Calculated properties

rhombohedral Sb2S3 (#166) / PET-OMat-S+D3(BJ) (machine-learned potential) / cell volume (hexagonal axes): 358.0 Å³ / number of atoms in the cell: 15
orthorhombic InHg2AgSe4 (#42) / GAM / cell volume: 1020 Å³ / number of atoms in the cell: 32 / volume per atom: 31.89 Å³
tetragonal In3Au (#86) / r2SCAN / cell volume (32 atoms): 751.0 Å³ / volume per atom: 23.47 Å³
BiScIrO6 (P42nm) / r2SCAN+rVV10 / cell volume: 221.6 Å³ / number of formula units Z: 2
Co2VAl (Fm-3m) / r2SCAN / cell volume (Z = 4): 187.0 Å³ / volume per atom: 11.69 Å³
beta-Ga2O3 (C2/m) / r2SCAN / cell volume (20 atoms): 210.1 Å³ / volume per atom: 10.50 Å³
rhombohedral Si3Ge2 (#166) / optB88-vdW / cell volume (hexagonal axes): 274.8 Å³ / number of formula units Z: 3
orthorhombic AlGaBAs3 (#20) / PBEsol / cell volume (24 atoms): 461.0 Å³
monoclinic Sc3Ag2LiO6 (#12) / PBEsol / cell volume: 318.5 Å³ / number of formula units Z: 2
monoclinic SnZrHf2S8 (#12) / r2SCAN+D3(BJ) / cell volume: 545.9 Å³ / number of formula units Z: 2
rhombohedral V2YCsO7 (#160) / r2SCAN / cell volume (hexagonal axes): 658.7 Å³ / number of formula units Z: 3
YRe2SiC (Cmcm) / r2SCAN / cell volume: 310.0 Å³ / number of atoms in the cell: 20
hexagonal InAs (#194) / revPBE / cell volume: 100.5 Å³ / number of formula units Z: 2 / volume per atom: 25.11 Å³
C (Fd-3m) / PBE+D3(BJ)-ATM / cell volume (8 atoms): 45.09 Å³ / volume per atom: 5.637 Å³
tetragonal ZrHgPbS4 (#82) / HSE06 / cell volume: 372.8 Å³ / number of formula units Z: 2
RbZnP (P63/mmc) / r2SCAN+rVV10 / cell volume: 153.8 Å³ / number of atoms in the cell: 6